compound, symmetry, theory, result
KCu2TaS4, Ama2, r2SCAN, Vzz at the K nucleus -0.59 ×10²¹ V/m²; EFG asymmetry (K) 0.06; abs(CQ) for K 0.863 MHz; highest ν_NQR(K) 0.432 MHz; Vzz at the Ta nucleus -10.9 ×10²¹ V/m²; EFG asymmetry (Ta) 0.15
ErSi on a ZnO(0001̄) substrate, -, r2SCAN, interface energy per unit area -4.81 J/m^2